At the a learned potential, quasi-harmonic to first order, on a structure that the potential relaxed and DFT didn't level, scheelite-type ZrGeO₄ shows an αc (300 K, MLIP) of 6.4 ppm/°C.